DFT results

Compound & Symmetry & System & Functional & Remark & Result \\
\hline
ordered Mg$_{0.25}$Zn$_{0.75}$S$_{0.5}$Se$_{0.5}$ & P3m1 & in the CdZn$_3$S$_2$Se$_2$ lattice & PBEsol & - & lowest optical phonon at the zone centre (negative if imaginary) 43.58 cm⁻¹ \\
BiCs$_2$Sb & P2$_1$2$_1$2$_1$ & - & G0W0 from r2SCAN (with r2SCAN's spin-orbit coupling added) & - & computed least direct gap by G0W0 with spin-orbit coupling 1.12 eV; computed excess of the least direct gap over the band gap by G0W0 with spin-orbit coupling 0.00 eV \\
alpha-quartz SiO2 & P3221 & Ga on Si's site next to Hf on Si's site & HSE06 & Ga_Si–Hf_Si(-1) is lower with its parts further apart & binding energy (positive if they attract) (Ga_Si(-1) + Hf_Si(0) → Ga_Si–Hf_Si(-1)) -0.17 eV \\
Nb2IrSe6 & C2/m & - & r2SCAN+rVV10 & - & permittivity at 633 nm (ε1) 13; permittivity at 633 nm (ε2) 6.2 \\
VCr$_2$MnO$_6$ & P1 & - & r2SCAN+U & - & field gradient Vzz (Mn) 3.35 ×10²¹ V/m²; field gradient's asymmetry (Mn) 0.19; quadrupole coupling size (Mn) 26.7 MHz; highest NQR line (Mn) 7.96 MHz; field gradient Vzz (V) 7.16 ×10²¹ V/m²; field gradient's asymmetry (V) 0.08 \\
melt-quenched amorphous Si$_{0.239}$C$_{0.761}$:H (29 at.% H, density 1.859 g/cm³) & - & - & r2SCAN+rVV10 & a learned potential made the glass & Young's modulus 101 GPa; mean coordination 3.44; mean bond length 1.709 Å; formation energy 0.221 eV/atom; pressure 0.72 GPa \\
Sr3NbTi2O9 & Cmmm & neutral O vacancy (site 4 of 4), 30-atom cell, from the pure elements & MACE-MPA-0 (machine-learned potential) & - & defect formation energy 6.02 eV \\
Ni2PdB & Cmcm & - & r2SCAN & - & plasma frequency 4.46 eV; rms Fermi velocity 3.60 ×10⁵ m/s; resistivity times mean free path 9.55 ×10⁻¹⁶ Ω m²; lowest plasma frequency 4.22 eV; highest plasma frequency 4.70 eV; resistivity times mean free path along best axis 9.14 ×10⁻¹⁶ Ω m² \\
Al$_9$Ni$_3$Y & R32 & point defect V$_{\mathrm{Al}}$ (q = 0), Wyckoff position 6c at (0, 0, 0.39), Al-rich limit & r2SCAN & - & unrelaxed formation energy 2.91 eV; change of net moment 0.0 μB \\
In$_4$PdNi & P4/mmm & - & LDA & - & volume 19.7 Å³/atom \\
P-6m2 WN(10-10) on P-3m1 La2O3(0001) & - & - & r2SCAN+rVV10 & - & shortest distance across 1.90 Å; interface dipole 1.15 eV \\
RuIn3 & P42/mnm & +1.6% uniaxial strain along [110] & rMS-RPBEl & - & energy relative to the unstrained cell 2.017 meV/atom; uniaxial stress, positive in tension 1.992 GPa \\
amorphous Al84Y16 oxide & - & - & r2SCAN & a learned potential made the glass & static dielectric constant 9.91 \\
ordered In$_{0.5}$Ga$_{0.5}$F$_2$ & C2/c & - & r2SCAN & - & elastic constant (C11) 73.9 GPa; elastic constant (C12) 23.0 GPa; elastic constant (C13) 31.7 GPa; elastic constant (C22) 63.3 GPa; elastic constant (C23) 29.5 GPa; elastic constant (C33) 60.9 GPa \\
Pt$_9$Zr$_2$Mg & P4/mmm & - & r2SCAN & - & nearest neighbours (Zr–Pt) 2.79 Å; nearest neighbours (Mg–Pt) 2.80 Å; nearest neighbours (Pt–Pt) 2.80 Å \\
AlK$_3$As$_2$ & P$\bar{1}$ & - & r2SCAN with spin–orbit coupling & - & valence spin splitting 0.00 meV; valence spin splitting coefficient α 0.00 eV Å; conduction spin splitting 0.00 meV; conduction spin splitting coefficient α 0.00 eV Å \\
NbY$_3$O$_7$ & Cmcm & +2.4% equibiaxial strain in (001) & PET-OMAD-S (machine-learned potential) & - & volume 13.2 Å³/atom \\
CuBaPO$_4$ & I$\bar{4}$ & - & LAK & - & computed smallest direct gap 1.367 eV \\
(010)-oriented Cd$_2$MgO$_3$ surface & Cmc2$_1$ & - & r2SCAN & - & surface energy 1.09 J/m2 \\
ordered Si$_{0.5}$Ge$_{0.5}$C$_2$N$_4$ & P$\bar{4}$3m & - & TPSS & - & computed band gap 4.56 eV \\
PdNi$_4$Se$_8$ & C2/m & - & r2SCAN & - & plasma frequency 2.94 eV; rms Fermi velocity 3.53 ×10⁵ m/s; resistivity times mean free path 21.9 ×10⁻¹⁶ Ω m²; lowest plasma frequency 2.70 eV; highest plasma frequency 3.16 eV; resistivity times mean free path along best axis 19.0 ×10⁻¹⁶ Ω m² \\
(130)-oriented Zn$_3$PtLi surface & Cmcm & - & r2SCAN & - & surface energy 1.10 J/m2 \\
melt-quenched amorphous hafnium scandium aluminum oxide (Hf$_{0.62}$Sc$_{0.24}$Al$_{0.14}$O$_{1.81}$) & - & - & r2SCAN & a learned potential made the glass & static dielectric constant 17.699 \\
Sr$_2$In$_2$O$_5$(100) [Ima2] deposited on ZnSiAs$_2$(101) [I$\bar{4}$2d] & - & - & r2SCAN+rVV10 with HSE06 band edges & - & valence offset (film less substrate) -0.61 eV; conduction offset (film less substrate) -0.01 eV \\